## Gd3MnB7 [Cmcm, no. 63]
r²SCAN results
Gd 5d PDOS at E_F (states/eV/Gd atom): 0.39
Gd 4f PDOS at E_F (states/eV/Gd atom): 0.024
Mn 3d PDOS at E_F (states/eV/Mn atom): 0.84
B 2p PDOS at E_F (states/eV/B atom): 0.090

## NiZnBi [P2_1/m, no. 11]
r²SCAN results
n(Ni 3d) per atom summed over filled states: 9.0
Ni 3d-band center vs. E_F (occupied states): -1.77 eV
n(Zn 3d) per atom summed over filled states: 10
Zn 3d-band center vs. E_F (occupied states): -7.41 eV
n(Bi 6s) per atom summed over filled states: 1.9
Bi 6s-band center vs. E_F (occupied states): -11.11 eV

## Sc3Ni4As4 [Immm, no. 71]
r²SCAN results
bare plasma frequency ω_pl: 2.63 eV
RMS Fermi velocity: 3.33 ×10⁵ m/s
ρ·λ: 26.3 ×10⁻¹⁶ Ω m²
smallest intraband plasma frequency: 2.00 eV
maximum plasma frequency: 2.92 eV
ρλ product along the best axis: 22.7 ×10⁻¹⁶ Ω m²

## AgSbSe2 [I4_1/amd, no. 141]
r²SCAN results
density of states at the Fermi energy including spin-orbit interaction: 0.11 per eV per atom

## Fm-3m TiC(100) on F-43m AlAs(110)
r2SCAN+rVV10 results
shortest interatomic distance across the interface: 1.95 angstrom
interfacial dipole: 0.282 eV

## SrRhHgGa2 [P4/mmm, no. 123], cell parameters taken from SrCoHgGa2
vdW-DF results
theoretical energy gap: 0.00 eV

## YRhZnSi2 [I-4m2]
r²SCAN results
interband ε_2 at 0.5 eV: 29
interband ε_2 at 0.75 eV: 32
interband ε_2 at 1 eV: 39
interband ε_2 at 1.25 eV: 24
interband ε_2 at 1.5 eV: 20
interband ε_2 at 2 eV: 17

## C13H12ClNO [P-1, no. 2]
r2SCAN+rVV10 results
effective mass of electrons at an angle of 22° to [110]: 1.6 mₑ
effective mass of electrons at an angle of 3° to [1−10]: 2.9 mₑ
electron effective mass at 2° from the normal to the ab plane: 23 mₑ

## LuIr2(111) on top of ZrSe2(0001)
r2SCAN+rVV10 with HSE06 band edges results
remark: this method failed a lab check: a barrier's change between two metals on one substrate
E_c − E_F at the interface: 0.156 eV
E_F − E_v at the interface: 0.690 eV

## RbPt2S3 [R-3m, no. 166], fluorine-on-sulfur substitution (F_S)
HSE06 results
(+1/0) level relative to the valence band maximum: 0.96 eV
(+1/0) level's depth below the conduction band minimum: 1.21 eV
(0/−1) level relative to the valence band maximum: 1.66 eV
(0/−1) level's depth below the conduction band minimum: 0.51 eV

## Ca2TiSnSi2O10 [P-1, no. 2], silicon vacancy (V_Si), at the defect's most favorable μ limit
r2SCAN with HSE06 band edges results
remark: further charges may be stable
formation energy in the +4 charge state with the Fermi level at the valence band maximum: 0.78 eV
formation energy in the +3 charge state with the Fermi level at the valence band maximum: 0.71 eV
formation energy in the +2 charge state with the Fermi level at the valence band maximum: 1.97 eV
formation energy in the +1 charge state with the Fermi level at the valence band maximum: 3.73 eV
formation energy in the 0 charge state with the Fermi level at the valence band maximum: 5.81 eV
formation energy in the -1 charge state with the Fermi level at the valence band maximum: 7.89 eV

## MgC4N6 [Pnnm, no. 58]
r2SCAN+rVV10 results
mass density: 1.65 g/cm³
atomization energy per atom: 5.60 eV atom⁻¹